With the RPA on the spins' coupling (on r²SCAN+U's orbitals), we obtain for FeCN3H6S2 in P21/c a RPA ferromagnetic stabilization energy of -575 meV per magnetic atom.